MoNi8Ir2 (space group P-1) by r²SCAN => Mo-4d N(EF) per eV per Mo atom 0.87, Ni-3d N(EF) per eV per Ni atom 0.97, Ir-5d N(EF) per eV per Ir atom 0.86
K3Se2S (space group P-62m) by r²SCAN+rVV10 shifted to the HSE06 gap => long-wavelength limit of the optical refractive index n∞ 1.88, high-frequency dielectric constant 3.54, index of refraction at 589 nm 1.96, Δn(λ → ∞) 0.370, birefringence at 589 nm 0.434, energy at which direct absorption first reaches 1 per micrometre 4.23 eV
Sr2DyRuO6 (space group P21/c) by r²SCAN => mean atomic volume 13.7 Å³/atom
SrLaSbTe (space group R3m), F on Te's site, in the growth that favours it most by r²SCAN+rVV10 with HSE06 band edges => formation energy for EF in the middle of the band gap 0.84 eV
Sc20O19 (space group I4/m), (120) surface plane by r²SCAN (remark: on (120), with the saddle 0.41 eV below the gas) => DFT-r2SCAN reaction barrier for NH3 dissociation starting from the free molecule and clean surface 0.00 eV
C6H8O4Zn (space group P-1), electrons by HSE06+SOC => S (900 K, doping 1e+18 cm⁻³) -797 μV/K, S (900 K, doping 1e+19 cm⁻³) -599 μV/K, S (900 K, doping 1e+20 cm⁻³) -401 μV/K, S (900 K, doping 1e+21 cm⁻³) -205 μV/K
Fe3OF5 (space group Cmmm) by r²SCAN+U => 3d orbital population per Fe atom (occupied states) 6.0, iron 3d band centre (filled states only, valence band top at zero) -4.69 eV, 2p orbital population per O atom (occupied states) 5.2, oxygen 2p band centre (filled states only, valence band top at zero) -3.95 eV, 2p orbital population per F atom (occupied states) 5.7, fluorine 2p band centre (filled states only, valence band top at zero) -5.79 eV
BaNb6S8 (space group P-6) by r²SCAN with the coupling to phonons => Sommerfeld constant γ from r2SCAN 7.81 mJ/(mol K²)
Zn2WO4 (space group C2/c) by Boltzmann equation in r²SCAN+U => relative contribution of phonon coherences to the lattice thermal conductivity at 300 K (BTE, r2SCAN+U) 21.95 %, κ_lat anisotropy ratio (max/min) at 300 K from BTE calculations using r2SCAN with a Hubbard U correction 2.48, minimum over directions of the lattice thermal conductivity κl at 300 K from Boltzmann transport using r2SCAN with a Hubbard U correction 0.93 W/m-K, mean fractional linewidth ⟨Γ/ω⟩ at T = 300 K from the r2SCAN+U phonon Boltzmann equation 7.45 %, orientation-averaged phonon thermal conductivity at T = 300 K from r²SCAN+U Boltzmann transport calculations 1.66 W/m-K
NaCeCdCl6 (space group P-31c) by r²SCAN+U => calculated band gap 2.17 eV
In8Al16O35(CO) (space group P1) by r²SCAN => calculated density 5.28 g/cm^3, cohesive energy per atom 5.65 eV/atom
Sr2GaSi3 (space group Fmmm) by r²SCAN => ħω_p 4.21 eV, Fermi velocity vF (rms) 6.05 ×10⁵ m/s, ρλ 17.7 ×10⁻¹⁶ Ω m², lowest Drude plasma frequency 2.85 eV, ħω_p (max) 4.75 eV, resistivity scaling figure of merit ρλ for the best axis 14.3 ×10⁻¹⁶ Ω m²